Calculated properties

We ran DFT-r2SCAN on rhombohedral SrLu₂ZrO₆ (space group R3) and found that its unit cell volume (hexagonal axes) is 419.7 Å³ and its number of atoms in the cell is 30.
When NiCoO2 (space group R-3m) is calculated with AM05, the conventional cell volume (hexagonal axes) is 111.6 Å³ and the number of formula units Z is 3.